DFT results

In4 S1 Se1 Te2 (space group R3m) | r²SCAN+rVV10 | volume of the conventional unit cell (hexagonal axes) 757.8 Å³ | number of formula units Z 3
Al1 B1 N1 P1 (space group R3m) | SevenNet-l3i5+D3(BJ) (machine-learned potential) | unit-cell volume (hexagonal axes, 12 atoms) 133.7 Å³
chalcopyrite ZnGeP2 (space group I-42d) | r²SCAN+rVV10 | unit cell volume (16 atoms) 315.4 Å³ | volume per atom 19.71 Å³
Ca2 Na1 O4 Y1 (space group I4/mmm) | r²SCAN | unit-cell volume (Z = 2) 217.1 Å³
MoO3 (space group Cmcm) | rev-vdW-DF2 | cell volume 203.6 Å³ | number of atoms in the cell 16 | volume per atom 12.72 Å³
In2 N5 Sc2 Y1 (space group P1) | SevenNet-l3i5 (machine-learned potential) | unit cell volume (20 atoms) 257.0 Å³
C4 Ga1 Re1 V4 (space group P-6m2) | r²SCAN | unit cell volume 103.0 Å³ | number of formula units Z 1
Mg2PtAl (space group P63/mmc) | HISS | unit cell volume (8 atoms) 140.9 Å³
Te1 Ti1 (space group P-6m2) | r²SCAN-L | unit cell volume (Z = 1) 42.71 Å³
Ca1 In2 Te4 (space group I422) | PET-OMat-S (machine-learned potential) | volume of the unit cell 490.0 Å³ | number of formula units Z 2 | volume per atom 35.00 Å³
HBr (space group I4mm) | DFT-LDA | cell volume 75.55 Å³ | number of formula units Z 2
LiYAl2 (space group P4/mmm) | r²SCAN | unit cell volume (Z = 1) 80.88 Å³
alpha-cristobalite SiO2 | GGA-PBEsol | unit cell volume (Z = 4) 179.2 Å³ | volume per atom 14.93 Å³
C6H28N6S6Pb2 (space group P-1) | GGA-PBEsol | unit-cell volume (Z = 2) 1073 Å³ | volume per atom 11.18 Å³
PdNi5GeSi5 (space group Pmm2) | GGA-PBEsol | cell volume 144.4 Å³ | number of atoms in the cell 12
Mo1 Rh2 Ta1 Ti2 (space group P4mm) | HSE | volume of the conventional unit cell 93.96 Å³ | number of formula units Z 1
Cd1 Hg1 S4 Zn2 (space group Pm) | GGA-PBEsol | cell volume V 176.5 Å³ | number of atoms in the cell 8
Mg2PdO4 (space group Cmmm) | vdW-DF3-opt1 | volume of the unit cell 152.3 Å³ | number of atoms in the cell 14
Cd4 S1 Se3 (space group Pmn2_1) | HSEsol | volume of the unit cell (16 atoms) 433.0 Å³
Mn3 O6 W1 (space group R-3) | r²SCAN+U+rVV10 | unit cell volume (hexagonal axes, Z = 6) 711.6 Å³
B4 O5 S1 (space group P-1) | r²SCAN+rVV10 | volume of the conventional unit cell (Z = 2) 252.0 Å³
Li3 Mg2 O6 Os1 (space group C2/m) | r²SCAN | volume of the unit cell (24 atoms) 221.0 Å³
Ge1 Si1 (space group Pmna) | GGA-PBEsol | conventional cell volume 170.6 Å³ | number of atoms in the cell 8
antiperovskite Mg3NSb | LAK | unit cell volume (5 atoms) 82.23 Å³